Computed values

Crystal & Symmetry & Functional & Result \\
\hline
La$_3$BiO$_3$ & No. 12 & GAM & cell volume V 661.1 Å³; number of formula units Z 4 \\
Ta$_3$Fe$_8$Pt & No. 160 & DFT-r2SCAN & cell volume V (hexagonal axes, Z = 3) 474.1 Å³ \\
Cd$_2$ZnSeTe$_2$ & No. 36 & PET-MAD-S 1.6+D3(BJ) (machine-learned potential) & cell volume V (24 atoms) 719.5 Å³ \\
Y$_6$Ge$_3$Se$_2$S & No. 12 & r2SCAN+D3(BJ)-ATM & cell volume V (24 atoms) 583.7 Å³ \\